Simulation summary

| compound | symmetry | system | measured | method | remark | result |
|---|---|---|---|---|---|---|
| Ti2Pt2InBi | I-42d, no. 122 | at 300 K | - | r2SCAN | - | cubic forces at classical thermal displacements percent of harmonic 16; four phonon percent of heat carrying phonons scattering 6; tunnelling percent of conductivity 2 |
| K2NiF4-type dicalcium germanate | - | germanium interstitial | - | r2SCAN with HSE06 band edges | - | emission width at 300 K (hole capture at charge -1) 0.70 eV |
| rutile (titanium(IV) oxide) | - | titanium vacancy | - | r2SCAN | sensitive to the host's soft mode; the host may rearrange around v_Ti(0) | transition level above valence band (0/-4) 0.31 eV |
| Na2BePbP2 | P3m1, no. 156 | - | - | r2SCAN | - | bulk modulus 39 GPa |
| C18H16CuNa2O16 | P-1, no. 2 | - | - | HSE06 | - | computed band gap 3.63 eV |
| Ba3SrLa2Te6 | C2/m, no. 12 | - | - | r2SCAN+rVV10 | - | elastic constant (C46) 16.4 GPa |
| Pd10InGaAs2 | P4/mmm, no. 123 | - | - | r2SCAN | - | shear modulus 61 GPa; Young's modulus 164 GPa |
| PdAg | Pmmn, no. 59 | - | - | r2SCAN | - | mean Bader basin volume (Pd) 16.2 Å³; mean Bader basin volume (Ag) 15.8 Å³ |
| GdRh2Si2 | I4/mmm, no. 139 | - | - | r2SCAN | - | electrons per atom (filled shells, Gd 5d) 2.2; band centre from the Fermi level (filled shells, Gd 5d) -2.99 eV; electrons per atom (filled shells, Gd 4f) 7.1; band centre from the Fermi level (filled shells, Gd 4f) -5.24 eV; electrons per atom (filled shells, Rh 4d) 8.3; band centre from the Fermi level (filled shells, Rh 4d) -3.46 eV |
| zinc-blende BeS | F-43m | - | band gap = 5.5 eV | MS2 | - | computed band gap 3.64 eV |
| (001) K2TeOF4 surface | Cmcm, no. 63 | outermost layer 2 F, subsurface K2TeO, from the bulk band edges | - | HSE06 | - | surface electron affinity 1.51 eV |
| Ca3Ce2ThN6 | C2/m, no. 12 | - | - | r2SCAN | - | energy above hull 8 meV/atom; cohesive energy 5.63 eV/atom; density 6.16 g/cm³; formation energy with spin-orbit coupling -1.558 eV/atom |
| NaYP2O7 (sodium yttrium diphosphate) | P2_1, no. 4 | at 300 K | - | r2SCAN | - | cubic forces at classical thermal displacements percent of harmonic 13 |
| 1L PtSe2/Nb2CS2 | - | - | - | r2SCAN+rVV10 | - | unrelaxed work of separation 0.306 J/m²; spacing 3.262 Å; work function of the contact 5.754 eV; change of vacuum level on adding the sheet -0.285 eV |
| Hf2ZrTaS8 | Cm, no. 8 | substitutional nitrogen impurity at the sulfur site (site 6 of 8), 1 in 16 | - | OFR2 | doubtful: it includes the strain energy of another functional's geometry | substitution energy 0.18 eV |
| Y2Zn2InAl | Cm, no. 8 | - | - | r2SCAN | - | net moment 0.04 μB per atom |